Formula  Symmetry  Functional  Sc 3d partial density of states at the Fermi level per eV per Sc atom  Co 3d partial density of states at the Fermi level per eV per Co atom  Zn 3d partial density of states at the Fermi level per eV per Zn atom
Sc₃Co₇Zn₂  #166  r²SCAN  0.38  0.78  0.015